r2SCAN with hybrid band edges predicts that amorphous Al0.9Ca0.1O1.45 on GaN (remark: a learned potential made the glass) has a hole injection barrier of 1.694 eV.